First-principles data

We ran r²SCAN with spin–orbit coupling on conduction-band electrons in CaLa2O4 (space group Pnma, no. 62) and found that its absolute Seebeck coefficient S(T = 300 K) at doping level N = 1e+18 cm⁻³ is -521 μV K⁻¹, its absolute Seebeck coefficient S(T = 300 K) at doping level N = 1e+19 cm⁻³ is -325 μV K⁻¹ and its absolute Seebeck coefficient S(T = 300 K) at doping level N = 1e+20 cm⁻³ is -154 μV K⁻¹. When conduction-band electrons in MgMoO4·H2O (space group P-1, no. 2) is calculated with r²SCAN with spin–orbit coupling (remark: The electrons are so heavy that they may hop rather than move in bands, which the calculation assumes), the absolute Seebeck coefficient S(T = 300 K) at doping level N = 1e+18 cm⁻³ is -708 μV K⁻¹, the absolute Seebeck coefficient S(T = 300 K) at doping level N = 1e+19 cm⁻³ is -510 μV K⁻¹, the absolute Seebeck coefficient S(T = 300 K) at doping level N = 1e+20 cm⁻³ is -313 μV K⁻¹ and the absolute Seebeck coefficient S(T = 300 K) at doping level N = 1e+21 cm⁻³ is -130 μV K⁻¹. When holes in CuScOSe (space group P4/nmm) is calculated with HSE06 with spin–orbit coupling, the absolute Seebeck coefficient S(T = 300 K) at doping level N = 1e+18 cm⁻³ is 590 μV K⁻¹, the absolute Seebeck coefficient S(T = 300 K) at doping level N = 1e+19 cm⁻³ is 397 μV K⁻¹, the absolute Seebeck coefficient S(T = 300 K) at doping level N = 1e+20 cm⁻³ is 224 μV K⁻¹ and the absolute Seebeck coefficient S(T = 300 K) at doping level N = 1e+21 cm⁻³ is 79 μV K⁻¹. We ran r²SCAN with spin–orbit coupling on holes in DyVO4 (space group I41/amd) and found that its absolute Seebeck coefficient S(T = 300 K) at doping level N = 1e+18 cm⁻³ is 725 μV K⁻¹, its absolute Seebeck coefficient S(T = 300 K) at doping level N = 1e+19 cm⁻³ is 527 μV K⁻¹, its absolute Seebeck coefficient S(T = 300 K) at doping level N = 1e+20 cm⁻³ is 330 μV K⁻¹ and its absolute Seebeck coefficient S(T = 300 K) at doping level N = 1e+21 cm⁻³ is 152 μV K⁻¹.